Simulation summary

formula & symmetry & theory & remark & energy of mixing from PdSe2 and MoSe2 in the Pbca structure [meV/atom] \\
\hline
MoPdSe4 & P2_1/c & HSE06 hybrid DFT & doubtful: the cell and its end members may not have kept one structure & 35.23 \\